- orthorhombic In₃SbTe₂ in Immm, orthorhombic: r²SCAN ρ(300 K) 18.0 μΩ·cm
- Bi2Te3-type In₂Te₃ in R3̄m, rhombohedral: r2SCAN+rVV10 energy barrier for interlayer sliding 4.61 meV/Å^2, energy barrier for interlayer sliding at the more resistant gap if two exist 4.61 meV/Å^2
- amorphous hafnium aluminum oxide (Hf₀.₆₆Al₀.₃₄O₁.₈₃): r2SCAN+rVV10 (remark: a learned potential made the glass) Born effective charge averaged over Al atoms 3.00 e, Born effective charge averaged over Hf atoms 4.88 e, Born effective charge averaged over O atoms -2.31 e
- CaPtP in Pmc21: HSE06+SOC thermopower of the undoped material at room temperature assuming DOS-proportional scattering 59 μV/K, thermopower of the undoped material at 600 K assuming DOS-proportional scattering 46 μV/K, thermopower of the undoped material at 900 K assuming DOS-proportional scattering 29 μV/K
- MnVO₃-I, for T = 300 K: r2SCAN+U 50% quantile of the κL-weighted phonon frequency distribution for a 100 nm grain size 102 cm^-1, 90% quantile of the κL-weighted phonon frequency distribution for a 100 nm grain size 278 cm^-1
- BaSr2In2As4 in C2/m: r2SCAN+rVV10 calculated rate of change of the minimum vertical gap with the natural logarithm of volume 1.83 eV, hydrostatic bulk modulus 40.4 GPa
- tetragonal ZrTaCu in P4/nmm, tetragonal: r²SCAN Ta quadrupolar coupling magnitude 1327 MHz, highest-frequency Ta NQR line 284 MHz, zz component of the Cu electric-field-gradient tensor in its principal axis system 0.42 ×10²¹ V/m², EFG asymmetry (Cu) 0.00, Cu quadrupolar coupling magnitude 2.22 MHz, highest-frequency Cu NQR line 1.11 MHz
- NbNiRuIr in Pmmm: r²SCAN (remark: metallic, and in good metals electrons carry most of the heat) Pugh ratio (K/G) 1.88, longitudinal elastic wave velocity (vl) 6.03 km s⁻¹, shear wave velocity 3.37 km s⁻¹, average sound velocity 3.75 km s⁻¹, Debye temperature TD 465 K, lower limit of lattice thermal conductivity 1.2 W/(m·K)